First-principles data

compound; symmetry; case; theory; remark; surface electron affinity [eV]
K3NpO4(OH)2·2H2O; P21/c; (010) surface, ending in H over KO, from the bulk band edges; HSE06 hybrid DFT; -; 2.30
Mg3SeS2; Immm; (001) surface, ending in half a plane of MgSe over S, from the bulk band edges; r2SCAN meta-GGA; -; 2.64
CaAgSb; Pnma; (100) surface, top layer Ca, then Ag, from the bulk band edges; r2SCAN meta-GGA; The ionisation energy lies outside the usual range, so it may be wrong; 1.62
SiTe2; P21/c; ultrathin sheet, N = 2 layers; HSE03; -; 3.71
Al2BPAs2; P3m1; (11-20) surface, 9.4 Å film; HSE06 hybrid DFT; -; 4.28
Ge7Si25; P1; (001) surface, top layer GeSi3, then GeSi3 and 4 Si, from the bulk band edges; HSE06 hybrid DFT; -; 4.10
C14H16CdN2O6S; C2/c; (100) surface, ending in 2 H over C2H, H and H, from the bulk band edges; r²SCAN+rVV10; -; 2.50
AgHS; Ama2; (110) surface, 4.3 Å thick film; HSE06 hybrid DFT; -; 2.25
SiGe; C2/m; (001) surface, 20.1-Å-thick slab passivated with hydrogen; optB88-vdW; doubtful: the cell's symmetry or starting geometry may have kept it from a lower structure; 3.81
Ag2Zr(SeO3)2F2; Cmce; (021) surface, top layer a half-occupied layer of Ag2Se4, then O, from the bulk band edges; r2SCAN meta-GGA; -; 3.32
In3Al2N2P3; R3m; (11-20) surface, 7.6 Å thick film; DFT (PBEsol); -; 4.55
BaZnS2; Pnma; (101) surface, ending in Zn over Ba, from the bulk band edges; r²SCAN+rVV10; -; 2.75
AlPO4; P6222; (10-10) surface, ending in half a plane of AlP over 2 O, from the bulk band edges; r2SCAN meta-GGA; -; 2.05
SrLaCrO4; I4mm; (100) surface, top layer SrLaCrO4, then SrLaCrO4, from the bulk band edges; r²SCAN+U; -; 0.98
CuSeO4·5H2O; P-1; (01-1) surface, top layer H (out of SeH), then OH (out of O2H), O (out of OH), H, H (out of OH), O (out of O2H), OH, Se (out of SeH) and H, from the bulk band edges; r²SCAN+rVV10; -; 4.48
AgZrO(AsO4); C2/c; (11-1) surface, top layer Ag, then O, from the bulk band edges; r2SCAN meta-GGA; -; 4.50
Ga5P4As; I-4m2; (100) surface, 5.8 Å thick film; HSE06 hybrid DFT; -; 4.74
Co2FeO4; Imma; (001) surface, top layer a half-occupied layer of Co, then 2 O, from the bulk band edges; r²SCAN+U; -; 3.43
Cd2SnSiAs4; I-4; (100) surface, 9.0 Å thick film; DFT (PBEsol); -; 4.24
Ca3Ga2N4; C2/c; (100) surface, top layer a half-occupied layer of Ca, then CaN, from the bulk band edges; r2SCAN meta-GGA; -; -0.44
Tl2Sn2S3; C2/c; (100) surface, top layer S, then TlSn, from the bulk band edges; r²SCAN+rVV10; -; 3.89
NaBS2; R-3c; (11-20) surface, ending in Na (out of Na2S) over NaS (out of Na2S) and S, from the bulk band edges; HSE06 hybrid DFT; -; 1.46
La4O4Se2S; Amm2; (010) surface, top layer 2 Se (out of La4O4Se2S), then La4O4Se2 (out of La4O4Se2S) and La4O4Se2S, from the bulk band edges; r2SCAN meta-GGA; -; 3.81
cubic LaAlO3; Pm-3m; (110) surface, ending in half a plane of O over LaAlO, from the bulk band edges; HSE06 hybrid DFT; -; 2.52